Crystal  Symmetry  System  experiment  Method  Remark  Result
TiI₃Br  P2₁/m  -  -  r2SCAN+rVV10  -  distance between the nearest titanium and bromine atoms 2.33 Å; distance between the nearest titanium and iodine atoms 2.54 Å
Rb₂AcPuS₄  P2/m  -  -  r2SCAN+rVV10  -  Pu spin moment magnitude (with SOC) 4.59 μ_B; total ms (with SOC) 4.85 μB per formula unit
laitakarite (Bi4Se3)  R-3m  holes  -  r2SCAN with spin–orbit coupling  The undoped crystal's own electrons and holes change the coefficient by 10 μV/K or more up to 10²⁰ per cm³ at 300 K, up to 10²⁰ at 600 K and up to 10²¹ at 900 K, and the second set's often at heavier doping and lower temperature too. Those values, of which some even have their sign reversed, hang on the overlap, and on giving electrons and holes the same relaxation time. r2SCAN can close a real gap. HSE06 gives these bands no gap  Seebeck coefficient at 300 K and a carrier concentration of 1e+18 cm⁻³ -49 μV K⁻¹; Seebeck coefficient at 300 K and a carrier concentration of 1e+19 cm⁻³ -49 μV K⁻¹; Seebeck coefficient at 300 K and a carrier concentration of 1e+20 cm⁻³ -41 μV K⁻¹; Seebeck coefficient at 300 K and a carrier concentration of 1e+21 cm⁻³ 16 μV K⁻¹
Tl2UO6  P321  -  -  HSE06  -  theoretical electronic band gap 2.51 eV
yellow InCl  -  -  formation enthalpy = -186.2 kJ/mol (298.15 K)  r2SCAN+rVV10  -  ΔHf -1.01 eV per atom
RhPt₅  Cmmm  -  -  r2SCAN with spin–orbit coupling  -  magnetic polarization J (spin only) 0.38 T
TlSn2Cl5  I4/mcm  -  -  HSE06  -  theoretical min. direct gap 3.83 eV; theoretical SOC-corrected band gap 3.70 eV; theoretical direct band gap with SOC 3.77 eV
Co₉Si₄B₂  I4̄2m  -  -  r²SCAN  -  net spin moment 0.42 μ_B/atom